Simulation summary

r2SCAN meta-GGA predicts that CaNb2Ru3 [P4/mmm] has a phonon energy at which the cumulative resistivity at 77 K reaches 50% of its total of 17 meV.
r2SCAN meta-GGA predicts that CaBi [No. 194] has a phonon energy at which the cumulative resistivity at 77 K reaches 50% of its total of 5.9 meV.
r2SCAN meta-GGA predicts that TiNbMo [No. 156] has a phonon energy at which the cumulative resistivity at 77 K reaches 50% of its total of 17 meV.
PBEsol + spin-orbit coupling gives ScIr3B [No. 221] a phonon energy at which the cumulative resistivity at 77 K reaches 50% of its total of 11 meV.
r2SCAN meta-GGA predicts that SrRh2P2 [No. 139] has a phonon energy at which the cumulative resistivity at 77 K reaches 50% of its total of 9.8 meV.
PBEsol + spin-orbit coupling gives Cu3Au-type Ni3Sn a phonon energy at which the cumulative resistivity at 77 K reaches 50% of its total of 16 meV.
PBEsol + spin-orbit coupling predicts that Ba2IrCu [R3m] has a phonon energy at which the cumulative resistivity at 77 K reaches 50% of its total of 7.8 meV.
PBEsol + spin-orbit coupling predicts that SrPtSi [P213] has a phonon energy at which the cumulative resistivity at 77 K reaches 50% of its total of 9.0 meV.
r2SCAN meta-GGA gives Y2Mg2Ru [No. 139] a phonon energy at which the cumulative resistivity at 77 K reaches 50% of its total of 15 meV.
r2SCAN meta-GGA gives C15 YIr2 [No. 227] a phonon energy at which the cumulative resistivity at 77 K reaches 50% of its total of 11 meV.
r2SCAN meta-GGA gives W3Mo [No. 139] a phonon energy at which the cumulative resistivity at 77 K reaches 50% of its total of 20 meV.
r2SCAN meta-GGA predicts that ScCu4Si2 [No. 136] has a phonon energy at which the cumulative resistivity at 77 K reaches 50% of its total of 14 meV.
r2SCAN meta-GGA gives TiP-type HfAs [No. 194] a phonon energy at which the cumulative resistivity at 77 K reaches 50% of its total of 12 meV.
r2SCAN meta-GGA predicts that Ti5GaAl4 [No. 123] has a phonon energy at which the cumulative resistivity at 77 K reaches 50% of its total of 17 meV.
r2SCAN meta-GGA predicts that C15 NbCr2 has a phonon energy at which the cumulative resistivity at 77 K reaches 50% of its total of 18 meV.
r2SCAN meta-GGA gives ErPdIn [No. 189] a phonon energy at which the cumulative resistivity at 77 K reaches 50% of its total of 9.2 meV.